DFT results

Formula; Symmetry; Theory; Result
KTlZn2P2; P-3m1; r2SCAN-L; "unit-cell volume (6 atoms) 143.5 Å³; volume per atom 23.92 Å³"
trigonal AlMo₂; P3̄m1; EAM (force field); "cell volume V 50.17 Å³; number of atoms in the cell 3; volume per atom 16.72 Å³"